Simulation summary

| crystal | symmetry | functional | result |
|---|---|---|---|
| La2Ni3PtSi3Ge | P-4m2 | HSE | cell volume (Z = 1) 166.7 Å³ |
| hexagonal Ag3 Ca3 P1 Sb2 | P-62m, no. 189 | r²SCAN | unit cell volume 210.2 Å³; number of formula units Z 1; volume per atom 23.35 Å³ |
| monoclinic ordered CdS<sub>0.75</sub>Te<sub>0.25</sub> | Pm, no. 6 | TM | conventional cell volume 218.1 Å³; number of atoms in the cell 8 |
| trigonal Al1 C3 In2 N3 Si3 | P31m, no. 157 | GGA-PBEsol | conventional cell volume 141.5 Å³; number of atoms in the cell 12; volume per atom 11.79 Å³ |
| tetragonal rubidium aluminum fluoride RbAl<sub>2</sub>F<sub>7</sub> | P4/mmm, no. 123 | r²SCAN | volume of the unit cell 130.0 Å³; number of formula units Z 1 |
| rhombohedral zirconium platinum lead silicide Zr<sub>2</sub>Pt<sub>2</sub>PbSi | R3m, no. 160 | GGA-PBEsol | volume of the unit cell (hexagonal axes) 365.6 Å³; number of atoms in the cell 18 |
| tetragonal sodium calcium bismuth oxide NaCaBiO<sub>4</sub> | P4<sub>1</sub>22, no. 91 | HSE | conventional cell volume 432.3 Å³; number of formula units Z 4; volume per atom 15.44 Å³ |
| orthorhombic As1 Ga2 P1 | Pmn2<sub>1</sub>, no. 31 | PET-OMat-S (machine-learned potential) | volume of the conventional unit cell 178.2 Å³; number of formula units Z 2 |
| tetragonal sodium yttrium oxide (NaYO<sub>2</sub>) | I4<sub>1</sub>/amd, no. 141 | vdW-DF3-opt1 | volume of the unit cell (16 atoms) 214.2 Å³ |
| orthorhombic cesium mercury bromide Cs<sub>2</sub>HgBr | Cmcm, no. 63 | BEEF-vdW | unit cell volume (Z = 4) 896.1 Å³ |
| rhombohedral Ga1 La1 O6 Re1 Sr1 | R3, no. 146 | HSE | cell volume V (hexagonal axes) 1452 Å³; number of formula units Z 12; volume per atom 12.10 Å³ |
| tetragonal GdCr<sub>4</sub>Al<sub>8</sub> intermetallic | I4/mmm, no. 139 | PBE+U | unit cell volume 405.9 Å³; number of atoms in the cell 26 |
| orthorhombic ordered CdSe<sub>0.5</sub>Te<sub>0.5</sub> | Pmmn, no. 59 | HSE | unit-cell volume (8 atoms) 206.5 Å³ |
| YCuAg | P21/c | r²SCAN | volume of the conventional unit cell 235.8 Å³; number of atoms in the cell 12; volume per atom 19.65 Å³ |
| rhombohedral Ga2 In2 S3 Se1 | R3m, no. 160 | rVV10 | volume of the unit cell (hexagonal axes) 617.8 Å³; number of formula units Z 3 |
| trigonal magnesium cadmium oxide Mg<sub>2</sub>CdO<sub>3</sub> | P-3m1, no. 164 | DFT-LDA | unit-cell volume (Z = 1) 61.12 Å³ |